compound	space group	method	result
niobium vanadium silicide Nb$_2$V$_3$Si	R-3m, rhombohedral	r²SCAN	modulus of the vanadium nuclear quadrupole coupling e²Qq/h 2.06 MHz; highest-frequency V NQR line 0.413 MHz; EFG V$_{zz}$ (Si) -3.10 ×10²¹ V/m²; electric field gradient asymmetry η at the silicon nucleus 0.00
C$_{10}$H$_8$ClCuN$_2$S	P-1, triclinic	r2SCAN+rVV10	modulus of the sulfur nuclear quadrupole coupling e²Qq/h 33.2 MHz; highest-frequency S NQR line 17.1 MHz; EFG V$_{zz}$ (Cl) -6.15 ×10²¹ V/m²; electric field gradient asymmetry η at the chlorine nucleus 0.59; modulus of the chlorine nuclear quadrupole coupling e²Qq/h 12.1 MHz; highest-frequency Cl NQR line 6.42 MHz
MgNi3Sn2	P6/mmm	r²SCAN	modulus of the nickel nuclear quadrupole coupling e²Qq/h 14.5 MHz; highest-frequency Ni NQR line 7.34 MHz; EFG V$_{zz}$ (Sn) -21.9 ×10²¹ V/m²; electric field gradient asymmetry η at the tin nucleus 0.00
calcium zinc iridium oxide CaZn$_2$IrO$_6$	C2/c, monoclinic	r²SCAN	modulus of the zinc nuclear quadrupole coupling e²Qq/h 10.8 MHz; highest-frequency Zn NQR line 2.99 MHz
VCo2Rh	P4/mmm	r²SCAN	modulus of the cobalt nuclear quadrupole coupling e²Qq/h 40.6 MHz; highest-frequency Co NQR line 8.70 MHz; EFG V$_{zz}$ (Rh) -7.14 ×10²¹ V/m²; electric field gradient asymmetry η at the rhodium nucleus 0.00
hafnium aluminum nitride Hf$_6$AlN	R-3, rhombohedral	r²SCAN	modulus of the aluminum nuclear quadrupole coupling e²Qq/h 3.03 MHz; highest-frequency Al NQR line 0.909 MHz; EFG V$_{zz}$ (N) 0.71 ×10²¹ V/m²; electric field gradient asymmetry η at the nitrogen nucleus 0.00; modulus of the nitrogen nuclear quadrupole coupling e²Qq/h 0.349 MHz; highest-frequency N NQR line 0.262 MHz
rubidium manganese neptunium bromide RbMnNpBr$_6$	P-31c, trigonal	r2SCAN+U	modulus of the manganese nuclear quadrupole coupling e²Qq/h 2.27 MHz; highest-frequency Mn NQR line 0.680 MHz; EFG V$_{zz}$ (Br) -10.2 ×10²¹ V/m²; electric field gradient asymmetry η at the bromine nucleus 0.59; modulus of the bromine nuclear quadrupole coupling e²Qq/h 76.0 MHz; highest-frequency Br NQR line 40.2 MHz
Sr$_2$Ag$_3$ZnIn$_4$ intermetallic	P-4m2, tetragonal	r²SCAN	modulus of the zinc nuclear quadrupole coupling e²Qq/h 2.19 MHz; highest-frequency Zn NQR line 0.658 MHz
lanthanum platinum zinc phosphide La$_2$Pt$_3$ZnP$_4$	P-4m2, tetragonal	r²SCAN	modulus of the zinc nuclear quadrupole coupling e²Qq/h 7.59 MHz; highest-frequency Zn NQR line 2.28 MHz
MnInF5	Immm	r2SCAN+U	modulus of the indium nuclear quadrupole coupling e²Qq/h 35.1 MHz; highest-frequency In NQR line 5.54 MHz
CsRbHI$_3$	Cmcm, orthorhombic	r2SCAN+rVV10	modulus of the rubidium nuclear quadrupole coupling e²Qq/h 17.1 MHz; highest-frequency Rb NQR line 8.57 MHz; EFG V$_{zz}$ (H) 0.39 ×10²¹ V/m²; electric field gradient asymmetry η at the hydrogen nucleus 0.05; modulus of the hydrogen nuclear quadrupole coupling e²Qq/h 0.027 MHz; highest-frequency H NQR line 0.020 MHz
Sr2PdAl3	R-3m	r²SCAN	modulus of the palladium nuclear quadrupole coupling e²Qq/h 48.7 MHz; highest-frequency Pd NQR line 14.6 MHz; EFG V$_{zz}$ (Al) 1.02 ×10²¹ V/m²; electric field gradient asymmetry η at the aluminum nucleus 0.03; modulus of the aluminum nuclear quadrupole coupling e²Qq/h 3.61 MHz; highest-frequency Al NQR line 1.08 MHz
Ag$_2$HgTeBr$_2$	Cmc2$_1$, orthorhombic	r2SCAN+rVV10	modulus of the bromine nuclear quadrupole coupling e²Qq/h 49.1 MHz; highest-frequency Br NQR line 27.1 MHz
TiAuZn intermetallic	P-62m, hexagonal	r²SCAN	modulus of the zinc nuclear quadrupole coupling e²Qq/h 9.45 MHz; highest-frequency Zn NQR line 2.83 MHz
SrLaGa$_4$ intermetallic	Immm, orthorhombic	r²SCAN	modulus of the lanthanum nuclear quadrupole coupling e²Qq/h 18.8 MHz; highest-frequency La NQR line 4.03 MHz; EFG V$_{zz}$ (Ga) 2.29 ×10²¹ V/m²; electric field gradient asymmetry η at the gallium nucleus 0.26; modulus of the gallium nuclear quadrupole coupling e²Qq/h 9.47 MHz; highest-frequency Ga NQR line 4.79 MHz
SrIrIn$_3$Ga intermetallic	Pmma, orthorhombic	r²SCAN	modulus of the gallium nuclear quadrupole coupling e²Qq/h 31.3 MHz; highest-frequency Ga NQR line 16.6 MHz
ScRu$_3$Al$_2$ intermetallic	Cmmm, orthorhombic	r²SCAN	modulus of the aluminum nuclear quadrupole coupling e²Qq/h 1.90 MHz; highest-frequency Al NQR line 0.525 MHz
La$_2$MgAl intermetallic	Imm2, orthorhombic	r²SCAN	modulus of the aluminum nuclear quadrupole coupling e²Qq/h 5.09 MHz; highest-frequency Al NQR line 1.40 MHz
Mg$_3$NiPd$_2$Ga$_3$ intermetallic	P-62m, hexagonal	r²SCAN	modulus of the nickel nuclear quadrupole coupling e²Qq/h 13.1 MHz; highest-frequency Ni NQR line 6.55 MHz; EFG V$_{zz}$ (Pd) 0.33 ×10²¹ V/m²; electric field gradient asymmetry η at the palladium nucleus 0.00; modulus of the palladium nuclear quadrupole coupling e²Qq/h 5.30 MHz; highest-frequency Pd NQR line 1.59 MHz
Rb$_5$CuO$_2$Te	P4/mmm, tetragonal	r2SCAN+rVV10	modulus of the oxygen nuclear quadrupole coupling e²Qq/h 3.46 MHz; highest-frequency O NQR line 1.04 MHz; EFG V$_{zz}$ (Te) 1.19 ×10²¹ V/m²; electric field gradient asymmetry η at the tellurium nucleus 0.00
Mg$_3$PdZn intermetallic	C2/m, monoclinic	r²SCAN	modulus of the zinc nuclear quadrupole coupling e²Qq/h 3.69 MHz; highest-frequency Zn NQR line 1.01 MHz
TaW$_2$Mo intermetallic	Pmmm, orthorhombic	r²SCAN	modulus of the molybdenum nuclear quadrupole coupling e²Qq/h 0.991 MHz; highest-frequency Mo NQR line 0.266 MHz
Ca$_2$Pt$_4$AlSn$_3$ intermetallic	P-4m2, tetragonal	r²SCAN	modulus of the aluminum nuclear quadrupole coupling e²Qq/h 2.84 MHz; highest-frequency Al NQR line 0.852 MHz
C$_{12}$H$_2$F$_8$N$_2$	P2$_1$/c, monoclinic	r2SCAN+rVV10	modulus of the nitrogen nuclear quadrupole coupling e²Qq/h 5.53 MHz; highest-frequency N NQR line 4.42 MHz